Within DFT (r2SCAN), Sr4S3 (space group R-3m) is found to have a conventional cell volume (hexagonal axes, Z = 3) of 668.2 Å³. the palladium platinum telluride PdPt2Te2 (space group P-1, No. 2) was studied in DFT (r2SCAN), where its conventional cell volume (10 atoms) equals 201.5 Å³. intermetallic Ti4Al3 (space group P6/mmm, No. 191) was studied in MS0, where its conventional cell volume equals 114.2 Å³, its number of formula units Z equals 1 and its volume per atom equals 16.32 Å³. Within DFT (LDA), the lanthanum copper arsenide LaCuAs (space group P-6m2, No. 187) is found to have a conventional cell volume of 61.02 Å³ and a number of formula units Z of 1. Within DFT (r2SCAN), the indium niobium sulfide InNbS2 (space group P-6m2, No. 187) is found to have a conventional cell volume (4 atoms) of 83.36 Å³ and a volume per atom of 20.84 Å³. the strontium zinc silicide SrZnSi (space group P63/mmc, No. 194) was studied in DFT (r2SCAN), where its conventional cell volume (6 atoms) equals 143.0 Å³. Within HSE06+D3, In3AlSe3S (space group P1, No. 1) is found to have a conventional cell volume of 224.3 Å³ and a number of formula units Z of 1. Within DFT (r2SCAN), intermetallic Nb5Ru (space group P4/mmm, No. 123) is found to have a conventional cell volume of 103.2 Å³ and a number of formula units Z of 1. the iridium antimonide IrSb (space group Fm-3m, No. 225) was studied in TM, where its conventional cell volume (Z = 4) equals 154.2 Å³. intermetallic CaMgGa3 (space group I-4m2, No. 119) was studied in DFT (r2SCAN), where its conventional cell volume (10 atoms) equals 206.1 Å³. TaNbAsN (space group Pmm2, No. 25) was studied in DFT-PBEsol, where its conventional cell volume equals 110.9 Å³ and its number of formula units Z equals 2. the yttrium zinc titanium oxide Y2ZnTiO6 (space group Pmmn, No. 59) was studied in r2SCAN+U, where its conventional cell volume (20 atoms) equals 256.2 Å³. Within rVV10, LaHI2 (space group P63/mmc, No. 194) is found to have a conventional cell volume (Z = 2) of 241.3 Å³. Within DFT-PBEsol, the zinc titanium nitride ZnTi4N3 (space group P63/mmc, No. 194) is found to have a conventional cell volume of 176.0 Å³, a number of atoms in the cell of 16 and a volume per atom of 11.00 Å³. intermetallic Pd8Au (space group C2/m, No. 12) was studied in EAM (force field), where its conventional cell volume equals 269.4 Å³, its number of formula units Z equals 2 and its volume per atom equals 14.96 Å³. Eu2BN2Cl (space group R-3m) was studied in DFT (r2SCAN), where its conventional cell volume (hexagonal axes, Z = 3) equals 354.8 Å³.